Within r²SCAN+rVV10, Li₂PaSnCl₈ [P-1, no. 2] is found to have a chlorine 3p occupation number per atom of 5.4 and a Cl 3p-band center vs. VBM (occupied states) of -3.99 eV.
Within r²SCAN+rVV10, C₂₄H₃₀N₆O₆S₄ [P-1, no. 2] is found to have a carbon 2p occupation number per atom of 2.8, a C 2p-band center vs. VBM (occupied states) of -5.06 eV, a hydrogen 1s occupation number per atom of 0.6, a H 1s-band center vs. VBM (occupied states) of -6.92 eV, an oxygen 2p occupation number per atom of 4.9 and an O 2p-band center vs. VBM (occupied states) of -3.94 eV.
Within r²SCAN, SrGa₂Al₂ [I4/mmm, no. 139] is found to have a gallium 4s occupation number per atom of 1.1, a centroid of the occupied Ga 4s PDOS (EF = 0) of -7.12 eV, a gallium 4p occupation number per atom of 2.6, a centroid of the occupied Ga 4p PDOS (EF = 0) of -3.15 eV, an aluminum 3p occupation number per atom of 2.1 and a centroid of the occupied Al 3p PDOS (EF = 0) of -3.87 eV.
Within r²SCAN, Y₃BiO₃ [C2/m, no. 12] is found to have an yttrium 4d occupation number per atom of 1.4, an Y 4d-band center vs. VBM (occupied states) of -5.18 eV, a bismuth 6s occupation number per atom of 1.6, a Bi 6s-band center vs. VBM (occupied states) of -11.22 eV, a bismuth 6p occupation number per atom of 4.0 and a Bi 6p-band center vs. VBM (occupied states) of -2.57 eV.
Tl2US3 [P21/m] was studied in r²SCAN+rVV10, where its thallium 6s occupation number per atom equals 1.9, its Tl 6s-band center vs. VBM (occupied states) equals -4.76 eV, its thallium 6p occupation number per atom equals 0.9, its uranium 6d occupation number per atom equals 2.3, its uranium 5f occupation number per atom equals 2.8 and its U 5f-band center vs. VBM (occupied states) equals -0.93 eV.
Within r²SCAN, Sr₂NiPdGa₄ [Amm2, no. 38] is found to have a gallium 4p occupation number per atom of 2.4 and a centroid of the occupied Ga 4p PDOS (EF = 0) of -2.72 eV.
LaCe2Pd4Si4 [Immm] was studied in r²SCAN, where its lanthanum 5d occupation number per atom equals 2.1, its centroid of the occupied La 5d PDOS (EF = 0) equals -2.39 eV, its lanthanum 4f occupation number per atom equals 0.2, its centroid of the occupied La 4f PDOS (EF = 0) equals -1.71 eV, its cerium 5d occupation number per atom equals 2.1 and its centroid of the occupied Ce 5d PDOS (EF = 0) equals -2.46 eV.
Within r²SCAN, Ra₂InO₃Br [P4/nmm, no. 129] is found to have an indium 5s occupation number per atom of 0.6, an In 5s-band center vs. VBM (occupied states) of -4.66 eV, an indium 5p occupation number per atom of 0.8, an In 5p-band center vs. VBM (occupied states) of -2.61 eV, an oxygen 2p occupation number per atom of 5.2 and an O 2p-band center vs. VBM (occupied states) of -1.19 eV.